Task: estimate the MACE-MPA-0+D3(BJ) (machine-learned potential) result for rhombohedral Al2 Ga1 Lu1 S6 (space group No. 160).
Answer: unit cell volume (hexagonal axes) 612.3 Å³ and number of formula units Z 3

Task: estimate the r2SCAN+D4 result for β-platinum diiodide (space group No. 14).
Answer: cell volume V 430.2 Å³ and number of formula units Z 4

Task: estimate the DFT (r2SCAN) result for tetragonal Au1 Pd5 Te1 (space group No. 123).
Answer: unit-cell volume 120.5 Å³ and number of atoms in the cell 7

Q: What does PET-OMat-S (machine-learned potential) give for TaNiSi2 (space group I4/mmm)?
A: The unit-cell volume is 109.1 Å³ and the number of atoms in the cell is 8.

Task: estimate the DFT (r2SCAN) result for tetragonal Ba1 In2 Te4 (space group No. 97).
Answer: unit cell volume 540.5 Å³ and number of atoms in the cell 14

Q: What does DFT (PBE) give for In4Al4N5P3 (space group Pm)?
A: The unit-cell volume (16 atoms) is 266.4 Å³ and the volume per atom is 16.65 Å³.

Task: estimate the DFT (PBEsol) result for palladium (Pd).
Answer: conventional cell volume (4 atoms) 58.09 Å³ and volume per atom 14.52 Å³

Task: estimate the DFT (r2SCAN) result for Na2CoMnO4 (space group Imma).
Answer: unit cell volume 321.0 Å³, number of formula units Z 4 and volume per atom 10.03 Å³

Q: What does DFT (r2SCAN) give for rhombohedral C1 Mo2 Zn1 (space group No. 166)?
A: The unit cell volume (hexagonal axes, 12 atoms) is 159.4 Å³.

Task: estimate the DFT (PBE) result for trigonal Al2 N3 Y1 (space group No. 164).
Answer: volume of the conventional unit cell 63.10 Å³ and number of atoms in the cell 6

Q: What does DFT (r2SCAN) give for tetragonal La1 Sb1 Zn1 (space group No. 129)?
A: The unit cell volume (6 atoms) is 157.1 Å³.

Task: estimate the DFT (PBEsol) result for tetragonal Al1 B1 N2 (space group No. 115).
Answer: unit cell volume 32.25 Å³ and number of atoms in the cell 4

Q: What does r2SCAN+D3(BJ) give for Hf3Se3S2Te (space group P1)?
A: The volume of the conventional unit cell is 230.8 Å³ and the number of atoms in the cell is 9.

Task: estimate the PET-OMat-S (machine-learned potential) result for Zr4PtGa (space group I422).
Answer: conventional cell volume 245.6 Å³, number of formula units Z 2 and volume per atom 20.47 Å³

Q: What does DFT (PBEsol) give for rhombohedral Au4 In2 Sb1 (space group No. 166) (remark: doubtful: it relaxed to a cell whose proportions differ from the given one's by over 8%)?
A: The unit cell volume (hexagonal axes, Z = 3) is 446.2 Å³.

Q: What does WC give for tetragonal Ga1 Mg1 Pd1 (space group No. 107)?
A: The cell volume (6 atoms) is 96.08 Å³.

Task: estimate the hybrid DFT (HSE06) result for monoclinic Ta5 W2 (space group No. 12).
Answer: volume of the unit cell (14 atoms) 243.1 Å³ and volume per atom 17.37 Å³

Q: What does PET-OMAD-S (machine-learned potential) give for MoPAs (space group Cmc21)?
A: The conventional cell volume is 185.5 Å³ and the number of atoms in the cell is 12.

Task: estimate the PET-MAD-S 1.6 (machine-learned potential) result for orthorhombic Al1 In3 P3 Sb1 (space group No. 39).
Answer: conventional cell volume 841.6 Å³, number of formula units Z 4 and volume per atom 26.30 Å³

Q: What does DFT (r2SCAN) give for cubic CsO4Cl?
A: The volume of the conventional unit cell (24 atoms) is 489.8 Å³ and the volume per atom is 20.41 Å³.

Task: estimate the DFT (PBE) result for cubic ordered Hg0.75Cd0.25Te (space group No. 215).
Answer: unit cell volume 293.1 Å³ and number of atoms in the cell 8

Q: What does PBE+D3 give for trigonal B1 Ga1 N1 P1 (space group No. 156)?
A: The unit-cell volume (4 atoms) is 47.49 Å³.

Task: estimate the PET-MAD-S 1.6+D3(BJ) (machine-learned potential) result for monoclinic Bi4 S2 Se3 Te1 (space group No. 8).
Answer: volume of the unit cell (20 atoms) 572.4 Å³

Q: What does r2SCAN+SOC give for tetragonal F1 Lu1 S1 (space group No. 129)?
A: The volume of the unit cell (Z = 2) is 91.76 Å³.

Task: estimate the DFT (r2SCAN) result for Th3Be2Si2C (space group R-3m).
Answer: unit cell volume (hexagonal axes, Z = 3) 459.4 Å³

Q: What does r2SCAN+rVV10 give for AuVSe3 (space group P21/m)?
A: The conventional cell volume (Z = 4) is 459.0 Å³.

Task: estimate the HSE06+D3(BJ) result for β-hafnium nitride bromide.
Answer: cell volume V (hexagonal axes, Z = 6) 319.4 Å³

Q: What does DFT (r2SCAN) give for hexagonal Ca5 O13 V3 (space group No. 174)?
A: The unit-cell volume is 589.7 Å³ and the number of formula units Z is 2.

Task: estimate the DFT (r2SCAN) result for cubic Al3 Ga2 Ge18 Sr4 (space group No. 195).
Answer: conventional cell volume (54 atoms) 1242 Å³

Q: What does CHGNet 0.3.0 (machine-learned potential) give for MnNb2O6 (space group C2/m)?
A: The cell volume is 237.8 Å³ and the number of formula units Z is 2.

Task: estimate the rev-vdW-DF2 result for rhombohedral Al3 Se4 (space group No. 166).
Answer: volume of the unit cell (hexagonal axes) 447.4 Å³ and number of formula units Z 3

Task: estimate the rev-vdW-DF2 result for orthorhombic Pt1 Ta1 Te5 (space group No. 63).
Answer: unit cell volume (Z = 4) 785.2 Å³